Calculated properties

Formula; Theory; Magnetic moment [μB per atom]
melilite-type Y2Be2SiO7; r2SCAN; 0.00